DFT results

Calculations on HfTi₂Al₂ (P4/mbm) with r²SCAN yield an elastic constant (C11) of 224 GPa, an elastic constant (C12) of 56.3 GPa, an elastic constant (C13) of 69.7 GPa, an elastic constant (C33) of 183 GPa, an elastic constant (C44) of 102 GPa and an elastic constant (C66) of 84.1 GPa.
Calculations on Y4BiS2 (Cmcm) with r2SCAN+rVV10 yield an elastic constant (C11) of 141 GPa, an elastic constant (C12) of 58.9 GPa, an elastic constant (C13) of 50.2 GPa, an elastic constant (C22) of 109 GPa, an elastic constant (C23) of 66.1 GPa and an elastic constant (C33) of 126 GPa.
With r2SCAN+rVV10, we obtain for NiIn₆Bi₂ (P6̄2m) (remark: elastically unstable) an elastic constant (C11) of 59.6 GPa, an elastic constant (C12) of 71.3 GPa, an elastic constant (C13) of 41.2 GPa, an elastic constant (C33) of 70.2 GPa and an elastic constant (C44) of 14.9 GPa.
With r²SCAN, we obtain for SrRuF₆ (C2) an elastic constant (C44) of 23.1 GPa, an elastic constant (C55) of 23.5 GPa, an elastic constant (C66) of 17.1 GPa, an elastic constant (C15) of -11.6 GPa, an elastic constant (C25) of 2.5 GPa and an elastic constant (C35) of 12.0 GPa.
With r2SCAN+rVV10, we obtain for Sr6Te5Se (C2/m) an elastic constant (C44) of 32.4 GPa, an elastic constant (C55) of 32.5 GPa, an elastic constant (C66) of 24.7 GPa, an elastic constant (C15) of -10.8 GPa, an elastic constant (C25) of 10.8 GPa and an elastic constant (C35) of 0.0 GPa.
Calculations on Ca2RhH5 (I4mm) with r²SCAN yield an elastic constant (C11) of 99.2 GPa, an elastic constant (C12) of 35.3 GPa, an elastic constant (C13) of 23.8 GPa, an elastic constant (C33) of 114 GPa, an elastic constant (C44) of 35.5 GPa and an elastic constant (C66) of 50.7 GPa.
Calculations on Sr5OS4 (I4) with r2SCAN+rVV10 yield an elastic constant (C11) of 120 GPa, an elastic constant (C12) of 31.4 GPa, an elastic constant (C13) of 20.4 GPa, an elastic constant (C33) of 110 GPa, an elastic constant (C44) of 28.6 GPa and an elastic constant (C66) of 39.5 GPa.
With r²SCAN, we obtain for YbPdZn (Pnma) an elastic constant (C44) of 42.6 GPa, an elastic constant (C55) of 26.2 GPa and an elastic constant (C66) of 25.3 GPa.
With r2SCAN+rVV10, we obtain for Bi₃S₄ (C2/m) an elastic constant (C44) of 6.0 GPa, an elastic constant (C55) of 11.9 GPa, an elastic constant (C66) of 5.4 GPa, an elastic constant (C15) of -4.9 GPa, an elastic constant (C25) of -1.5 GPa and an elastic constant (C35) of 1.4 GPa.
With r²SCAN, we obtain for Ni4CuSi (C2/m) an elastic constant (C44) of 121 GPa, an elastic constant (C55) of 84.4 GPa, an elastic constant (C66) of 81.9 GPa, an elastic constant (C15) of -44.6 GPa, an elastic constant (C25) of -23.0 GPa and an elastic constant (C35) of 61.7 GPa.
With r²SCAN, we obtain for ErPdAl (P6̄2m) an elastic constant (C11) of 146 GPa, an elastic constant (C12) of 72.3 GPa, an elastic constant (C13) of 100 GPa, an elastic constant (C33) of 129 GPa and an elastic constant (C44) of 54.9 GPa.
With r2SCAN+rVV10, we obtain for Ba₄Sb₂O (P2₁/m) an elastic constant (C46) of -2.9 GPa.